1. K2Hf3OF12 (space group R-3m): DFT-r2SCAN modulus of rigidity 39.4 GPa, Young's modulus 98.4 GPa, Poisson's ratio 0.25, ρ$_{calc}$ 5.87 g/cm3, bulk modulus B 57.0 GPa, elastic anisotropy index Aᵁ 1.2
2. chromium gallium carbide (Cr$_2$GaC) (space group P6$_3$/mmc): DFT-r2SCAN modulus of rigidity 95 GPa, Young's modulus 234 GPa
3. strontium hexahydroxozincate (Sr$_2$Zn(OH)$_6$) (space group P2$_1$/c): DFT-r2SCAN modulus of rigidity 32.8 GPa, Young's modulus 83.4 GPa, Poisson's ratio 0.27, ρ$_{calc}$ 3.98 g/cm3, bulk modulus B 60.6 GPa, elastic anisotropy index Aᵁ 0.24
4. disodium ditungstate (Na$_2$W$_2$O$_7$) (space group Ima2): DFT-r2SCAN modulus of rigidity 52 GPa, Young's modulus 132 GPa
5. AgCuZrSe3 (space group P21/m): DFT-r2SCAN modulus of rigidity 11.7 GPa, Young's modulus 32.2 GPa, Poisson's ratio 0.37, ρ$_{calc}$ 6.32 g/cm3, bulk modulus B 31.5 GPa, elastic anisotropy index Aᵁ 12
6. vanadium tungsten oxide VWO$_4$ (space group P$\bar{1}$): r2SCAN+U modulus of rigidity 93.5 GPa, Young's modulus 246 GPa, Poisson's ratio 0.31, ρ$_{calc}$ 7.61 g/cm3, bulk modulus B 219 GPa, elastic anisotropy index Aᵁ 0.45
7. Ti$_2$Nb$_2$Mo$_3$ intermetallic (space group C2/m): DFT-r2SCAN modulus of rigidity 58.0 GPa, Young's modulus 158 GPa, Poisson's ratio 0.36, ρ$_{calc}$ 8.21 g/cm3, bulk modulus B 189 GPa, elastic anisotropy index Aᵁ 0.89
8. NiScON (space group P4/mmm): DFT-r2SCAN modulus of rigidity 136 GPa, Young's modulus 336 GPa, Poisson's ratio 0.23, ρ$_{calc}$ 5.43 g/cm3, bulk modulus B 210 GPa, elastic anisotropy index Aᵁ 0.09
9. niobium nickel germanide NbNiGe (space group Pnma): DFT-r2SCAN modulus of rigidity 78.3 GPa, Young's modulus 208 GPa, Poisson's ratio 0.33, ρ$_{calc}$ 8.78 g/cm3, bulk modulus B 204 GPa, elastic anisotropy index Aᵁ 0.52
10. Dy$_2$PtSn intermetallic (space group P2$_1$/m): r2SCAN+rVV10 modulus of rigidity 40 GPa, Young's modulus 104 GPa
11. zirconium copper germanide ZrCu$_2$Ge$_2$ (space group I4/mmm): DFT-r2SCAN modulus of rigidity 40.1 GPa, Young's modulus 109 GPa, Poisson's ratio 0.36, ρ$_{calc}$ 7.84 g/cm3, bulk modulus B 134 GPa, elastic anisotropy index Aᵁ 0.53
12. MoPt$_7$ intermetallic (space group I4/mmm): DFT-r2SCAN modulus of rigidity 83.1 GPa, Young's modulus 226 GPa, Poisson's ratio 0.36, ρ$_{calc}$ 19.9 g/cm3, bulk modulus B 272 GPa, elastic anisotropy index Aᵁ 0.57